Calculated properties

When WHfO$_4$ in I4$_1$/amd is calculated with r2SCAN+U, the net spin moment is 0.33 μB/atom.

We ran r2SCAN+rVV10 on BiSnLa$_2$ in Cmcm and found that its unscreened plasma frequency is 2.01 eV, its √⟨v_F²⟩ is 3.17 ×10⁵ m/s, its ρλ is 43.8 ×10⁻¹⁶ Ω m², its lowest Drude plasma frequency is 1.59 eV, its maximum plasma frequency is 2.56 eV and its electrical resistivity times electron mean free path (ρ·λ) for transport along the best axis is 25.6 ×10⁻¹⁶ Ω m².

When C$_{12}$H$_{14}$Cu$_3$I$_3$N$_4$S in P$\bar{1}$ is calculated with r2SCAN+rVV10, the cell volume per atom is 12.8 Å3/atom.

We ran r2SCAN on IrGe$_{13}$Si$_{17}$P in Pm and found that its unscreened plasma frequency is 1.23 eV, its √⟨v_F²⟩ is 3.94 ×10⁵ m/s, its ρλ is 142 ×10⁻¹⁶ Ω m², its lowest Drude plasma frequency is 0.11 eV, its maximum plasma frequency is 1.97 eV and its electrical resistivity times electron mean free path (ρ·λ) for transport along the best axis is 60.5 ×10⁻¹⁶ Ω m².

When ThCr2Si2-type Pd$_2$SrSb$_2$ in I4/mmm is calculated with r2SCAN, the number of 4d electrons per palladium atom in filled states is 9.4, the centroid of the occupied Pd 4d PDOS (E$_F$ = 0) is -3.22 eV, the number of 5s electrons per antimony atom in filled states is 1.7, the centroid of the occupied Sb 5s PDOS (E$_F$ = 0) is -9.90 eV, the number of 5p electrons per antimony atom in filled states is 3.7 and the centroid of the occupied Sb 5p PDOS (E$_F$ = 0) is -3.46 eV.

We ran r2SCAN on the (100) surface plane of Zr$_5$Ge$_2$As$_2$ in Cmce and found that its E$_{surf}$ is 1.11 J/m².

We ran r2SCAN+rVV10 with HSE06 band edges on a P-AuBr(001)/tetragonal InGaAs$_2$(001) [zincblende (100)] junction and found that its valence band lineup (AuBr measured from InGaAs$_2$) is -1.41 eV and its conduction band lineup (AuBr measured from InGaAs$_2$) is 0.54 eV.

When MnCu$_2$TlS$_4$ in I$\bar{4}$2m is calculated with r2SCAN, the centroid of the occupied Mn 3d PDOS (E$_F$ = 0) is -3.01 eV, the number of 3p electrons per sulfur atom in filled states is 4.8 and the centroid of the occupied S 3p PDOS (E$_F$ = 0) is -3.60 eV.

We ran r2SCAN on Ni$_4$Ta in I4/m and found that its cell volume per atom is 11.7 Å3/atom.

When Bi$_3$PtTe in P2$_1$/m is calculated with r2SCAN+rVV10, the product of resistivity and electron mean free path along the least favourable axis is 65.7 ×10⁻¹⁶ Ω m².

When ordered ZnTe$_{0.2}$Se$_{0.8}$ in I$\bar{4}$ is calculated with r2SCAN+rVV10, the incompressibility is 64 GPa.

We ran HSE06+SOC on hole transport in ZnC$_4$N$_2$H$_4$I$_2$ in P2$_1$/m and found that its highest power factor normalised by the relaxation time at 300 K is 10 ×10¹⁰ W/(m K² s), its highest power factor normalised by the relaxation time at 600 K is 13 ×10¹⁰ W/(m K² s) and its highest power factor normalised by the relaxation time at 900 K is 12 ×10¹⁰ W/(m K² s).